First-principles data

LuYO2(O2) (space group Cm), at 300 K by r2SCAN → lattice thermal conductivity 16 W/(m K), isotopically pure lattice thermal conductivity 16 W/(m K), lattice thermal conductivity in 100 nm grains 9.2 W/(m K), lattice thermal diffusivity 6.0 mm²/s, isochoric heat capacity 2.61 MJ/(m³ K), heat capacity weighted anharmonic linewidth percent of frequency 1.2
zircon-type ZrSiO4, at 300 K by r2SCAN → lattice thermal conductivity (a) 20 W/(m K), lattice thermal conductivity (b) 20 W/(m K), lattice thermal conductivity (c) 24 W/(m K); vs expt.: thermal conductivity = 0.0401 W/(cm K) (zircon, single crystal, in the basal plane, 318.7 K, natural crystal with some impurity), thermal conductivity = 4.8 W/(m K) (zircon, along c, 298 K)
Cr3MoSe8 (space group Pm), at 600 K by r2SCAN+rVV10 (remark: metallic, and in good metals electrons carry most of the heat; the lattice part leaves out scattering by electrons, so may be too high) → lattice thermal conductivity 10 W/(m K), isotopically pure lattice thermal conductivity 10 W/(m K), lattice thermal conductivity in 100 nm grains 6.7 W/(m K), lattice thermal diffusivity 5.1 mm²/s, isochoric heat capacity 2.00 MJ/(m³ K), heat capacity weighted anharmonic linewidth percent of frequency 1.4
Ba2HfS2Te2 (space group I4/mmm), at 300 K by r2SCAN+rVV10 → lattice thermal conductivity (a) 3.7 W/(m K), lattice thermal conductivity (b) 3.7 W/(m K), lattice thermal conductivity (c) 1.6 W/(m K)
ordered Ga1.5Al0.5O3 (space group R-3), at 300 K by r2SCAN → lattice thermal conductivity (a) 12 W/(m K), lattice thermal conductivity (b) 12 W/(m K), lattice thermal conductivity (c) 15 W/(m K)
KErW (KErW2O8) (space group C2/c), at 600 K by r2SCAN → lattice thermal conductivity (a) 1.5 W/(m K), lattice thermal conductivity (b) 1.2 W/(m K), lattice thermal conductivity (c) 1.9 W/(m K)
CsO12Se2V3 (space group P63), at 600 K by r2SCAN → lattice thermal conductivity 1.3 W/(m K), isotopically pure lattice thermal conductivity 1.3 W/(m K), lattice thermal conductivity in 100 nm grains 1.2 W/(m K), lattice thermal diffusivity 0.48 mm²/s, isochoric heat capacity 2.63 MJ/(m³ K), heat capacity weighted anharmonic linewidth percent of frequency 4.2
S3ScU (space group Cmcm), at 300 K by r2SCAN → lattice thermal conductivity (a) 6.2 W/(m K), lattice thermal conductivity (b) 3.0 W/(m K), lattice thermal conductivity (c) 3.8 W/(m K)
YMgGaS4 (space group Imma), at 300 K by r2SCAN → lattice thermal conductivity 5.9 W/(m K), isotopically pure lattice thermal conductivity 6.0 W/(m K), lattice thermal conductivity in 100 nm grains 3.2 W/(m K), lattice thermal diffusivity 3.4 mm²/s, isochoric heat capacity 1.74 MJ/(m³ K), heat capacity weighted anharmonic linewidth percent of frequency 2.0
HfMnO8Sb2 (space group Cmmm), at 300 K by r2SCAN+U → lattice thermal conductivity (a) 22 W/(m K), lattice thermal conductivity (b) 15 W/(m K), lattice thermal conductivity (c) 23 W/(m K)
HoO6RuSr2 (space group P21/c), at 300 K by r2SCAN → lattice thermal conductivity 3.3 W/(m K), isotopically pure lattice thermal conductivity 3.3 W/(m K), lattice thermal conductivity in 100 nm grains 2.5 W/(m K), lattice thermal diffusivity 1.3 mm²/s, isochoric heat capacity 2.49 MJ/(m³ K), heat capacity weighted anharmonic linewidth percent of frequency 2.7
GeInO3 (space group P-31m), at 300 K by r2SCAN → lattice thermal conductivity (a) 23 W/(m K), lattice thermal conductivity (b) 23 W/(m K), lattice thermal conductivity (c) 17 W/(m K)
lithium niobite (LiNbO2), at 300 K by r2SCAN → lattice thermal conductivity (a) 28 W/(m K), lattice thermal conductivity (b) 28 W/(m K), lattice thermal conductivity (c) 5.3 W/(m K)
orpiment (arsenious sulfide) (space group P21/c), at 300 K by r2SCAN+rVV10 → lattice thermal conductivity 3.4 W/(m K), isotopically pure lattice thermal conductivity 3.4 W/(m K), lattice thermal conductivity in 100 nm grains 2.5 W/(m K), lattice thermal diffusivity 2.2 mm²/s, isochoric heat capacity 1.58 MJ/(m³ K), heat capacity weighted anharmonic linewidth percent of frequency 1.2; vs expt.: As2S3 (amorphous): thermal conductivity = 0.167 W/(m K) (313 K)
CuNi3O4 (space group Cmmm), at 600 K by r2SCAN+U → lattice thermal conductivity 7.6 W/(m K), isotopically pure lattice thermal conductivity 7.7 W/(m K), lattice thermal conductivity in 100 nm grains 5.2 W/(m K), lattice thermal diffusivity 1.8 mm²/s, isochoric heat capacity 4.23 MJ/(m³ K), heat capacity weighted anharmonic linewidth percent of frequency 5.3
namansilite (MnNaO6Si2), at 600 K by r2SCAN+U → lattice thermal conductivity (a) 3.6 W/(m K), lattice thermal conductivity (b) 3.8 W/(m K), lattice thermal conductivity (c) 5.2 W/(m K)
ScAsO3 (space group C2/c), at 300 K by r2SCAN → lattice thermal conductivity 5.4 W/(m K), isotopically pure lattice thermal conductivity 5.4 W/(m K), lattice thermal conductivity in 100 nm grains 3.5 W/(m K), lattice thermal diffusivity 2.3 mm²/s, isochoric heat capacity 2.33 MJ/(m³ K), heat capacity weighted anharmonic linewidth percent of frequency 1.8
B2K2O6Zr (space group R-3m), at 600 K by r2SCAN → lattice thermal conductivity (a) 2.5 W/(m K), lattice thermal conductivity (b) 2.5 W/(m K), lattice thermal conductivity (c) 1.1 W/(m K)
CrS4TiZn (space group Imma), at 600 K by r2SCAN → lattice thermal conductivity (a) 5.0 W/(m K), lattice thermal conductivity (b) 5.6 W/(m K), lattice thermal conductivity (c) 5.4 W/(m K)
CaFeOSe (space group Pnma), at 300 K by r2SCAN → lattice thermal conductivity (a) 5.1 W/(m K), lattice thermal conductivity (b) 5.7 W/(m K), lattice thermal conductivity (c) 4.0 W/(m K)
CdCu2SSe3Si (space group Cm), at 300 K by r2SCAN → lattice thermal conductivity (a) 3.5 W/(m K), lattice thermal conductivity (b) 3.3 W/(m K), lattice thermal conductivity (c) 3.1 W/(m K)
Ag3GeS2Se2 (space group C2), at 300 K by r2SCAN (remark: metallic, and in good metals electrons carry most of the heat; the lattice part leaves out scattering by electrons, so may be too high) → lattice thermal conductivity (a) 0.77 W/(m K), lattice thermal conductivity (b) 0.65 W/(m K), lattice thermal conductivity (c) 0.72 W/(m K)
BiCa2Na3O6 (space group Fddd), at 600 K by r2SCAN → lattice thermal conductivity (a) 2.0 W/(m K), lattice thermal conductivity (b) 2.0 W/(m K), lattice thermal conductivity (c) 2.0 W/(m K)
beta-molybdenum digermanide, at 600 K by r2SCAN (remark: metallic, and in good metals electrons carry most of the heat; by r2SCAN, their part is 27 W/(m K) at 300 K; the lattice part leaves out scattering by electrons, so may be too high) → lattice thermal conductivity 10 W/(m K), isotopically pure lattice thermal conductivity 12 W/(m K), lattice thermal conductivity in 100 nm grains 8.6 W/(m K), lattice thermal diffusivity 3.9 mm²/s, isochoric heat capacity 2.71 MJ/(m³ K), heat capacity weighted anharmonic linewidth percent of frequency 0.88